DFT results

At the r2SCAN level, La2Rh2In3 (C2/m) shows a unit cell volume (Z = 2) of 328.3 Å³.

At the MACE-MPA-0 (machine-learned potential) level, monoclinic Pb6STe4Se (Cm, No. 8) shows a volume of the conventional unit cell of 795.1 Å³ and a number of atoms in the cell of 24.

According to PET-MAD-S 1.6 (machine-learned potential), Cd3HgZn3Se7 (R3m) has a volume of the unit cell (hexagonal axes, 42 atoms) of 1103 Å³.

According to r2SCAN, SrCd (Pm-3m) has a cell volume (2 atoms) of 66.07 Å³ and a volume per atom of 33.03 Å³.

At the PBE level, alpha-Sn (Fd-3m) shows a unit cell volume of 293.0 Å³ and a number of atoms in the cell of 8.

At the r2SCAN+rVV10 level, monoclinic NaSc(CN2)2 (P2/m, No. 10) shows a cell volume (8 atoms) of 98.88 Å³ and a volume per atom of 12.36 Å³.

According to rev-vdW-DF2, Al5PtCo2 (I4/mmm) has a cell volume (16 atoms) of 212.3 Å³.

At the CHGNet 0.3.0 (machine-learned potential) level, MgMnRu2 (R-3m) shows a unit-cell volume (hexagonal axes, Z = 3) of 166.7 Å³.